MnPd$_{4}$Au$_{4}$ [I4/mmm] by r2SCAN meta-GGA => interband ε2 (3 eV) 13, interband ε2 (5 eV) 5.0
V$_{8}$Ru [R-3] by r2SCAN meta-GGA => volume 13.2 Å³/atom
GaSn$_{2}$Bi [R3m], (10-14) face by r2SCAN+rVV10 => surface energy 0.68 J/m2
BaMoSe$_{3}$ [P6$_{3}$/mmc], P = 4 GPa by MS1 => magnetic moment 0.27 μB/atom
Sr2Sc2O5 [P4/mmm] by r2SCAN meta-GGA => formation energy -3.44 eV/atom
K$_{2}$HgZn$_{2}$Se$_{4}$ [C2/m] by r2SCAN+rVV10 => hole mass (along b) 0.39 m_e, hole mass (along c) 0.79 m_e, hole mass (normal to the bc plane) 14 m_e
GaHfMoO$_{6}$ [P4$_{2}$nm] by r2SCAN+U => nearest neighbours (Mo–O) 1.93 Å, nearest neighbours (Ga–O) 1.96 Å, nearest neighbours (Hf–O) 2.05 Å
Sr$_{2}$MgPd$_{4}$Sb$_{3}$ [P-4m2], biaxially strained by +1.2% in the (100) plane by r2SCAN meta-GGA => volume 23.1 Å³/atom
TaW$_{4}$Mo$_{4}$ [I4/mmm], (100) face, 9.5 Å slab by r2SCAN+SOC (remark: doubtful: it includes the strain energy of another functional's geometry) => surface energy 3.87 J/m2
YNiRhGa$_{2}$ [I-4m2] by r2SCAN meta-GGA => states at the Fermi level 0.46 per eV per atom
V$_{2}$Se$_{3}$SH$_{2}$ [Cm] by rev-vdW-DF2 => calculated band gap 0.81 eV
Pd$_{2}$HgPb [Fm-3m] by r2SCAN+rVV10 => formation energy -0.23 eV/atom
Y$_{2}$RhGeSi [C2/m] by r2SCAN meta-GGA => states at the Fermi level 0.43 per eV per atom
W$_{2}$IrPt [I4/mmm] by r2SCAN meta-GGA => resistivity times mean free path, ρλ (in the basal plane) 7.611 10⁻¹⁶ Ω m², resistivity times mean free path, ρλ (along c) 12.64 10⁻¹⁶ Ω m², energy relative to the Pmm2 structure 45.76 meV/atom
ScCsGeS3 [P21/m] by r2SCAN+rVV10 => energy above hull 30 meV/atom, cohesive energy 4.54 eV/atom, density 3.58 g/cm³
Ba$_{3}$Fe$_{2}$RhO$_{9}$ [P6$_{3}$mc] by r2SCAN+U => vibrational free energy (50 K) 54 meV/atom, vibrational free energy (100 K) 52 meV/atom, vibrational free energy (200 K) 40 meV/atom, vibrational free energy (298 K) 20 meV/atom, vibrational free energy (600 K) -81 meV/atom, vibrational free energy (1000 K) -272 meV/atom
Ba2SrCa3Te6 [C2/m] by HSE06 with spin–orbit coupling => undoped carriers of each sign (900 K) 3.7e+14 per cm³
CuTe2Cl [P21/c] by r2SCAN+rVV10 => bulk modulus 23 GPa
Sc$_{4}$RuZnGa$_{2}$ [R-3m] by r2SCAN meta-GGA => resistivity at 300 K (a) 37 μΩ cm, resistivity at 300 K (c) 39 μΩ cm
NbW$_{3}$S$_{6}$Se$_{2}$ [P-6m2], neutral Se on the W site (site 2 of 2), supercell size: 36 atoms by r2SCAN+rVV10 => density of states within about 0.4 eV of the Fermi level 0.274 states/eV per atom
Y$_{2}$Cu$_{7}$Al [P-4m2] by r2SCAN meta-GGA => interband ε2 (0.5 eV) 115, interband ε2 (0.75 eV) 70, interband ε2 (1 eV) 31, interband ε2 (1.25 eV) 22, interband ε2 (1.5 eV) 14, interband ε2 (2 eV) 8.6
tetragonal Cu$_{2}$ZnGeSe$_{4}$(001)/cubic PtP$_{2}$(100) interface by r2SCAN+rVV10 => work of separation 0.993 J/m², shortest distance across 2.30 Å, interface dipole -0.375 eV
Rb$_{2}$K$_{3}$NaBr$_{6}$ [C2/m] by r2SCAN+rVV10 => mean Bader charge (Rb) 0.83 e, mean Bader charge (K) 0.84 e, mean Bader charge (Na) 0.89 e, mean Bader charge (Br) -0.84 e
Sc$_{6}$GeTe$_{2}$Se$_{3}$ [C2/m] by r2SCAN meta-GGA => interband ε2 (0.5 eV) 50, interband ε2 (0.75 eV) 24, interband ε2 (1 eV) 9.6, interband ε2 (1.25 eV) 6.2, interband ε2 (1.5 eV) 6.4, interband ε2 (2 eV) 7.4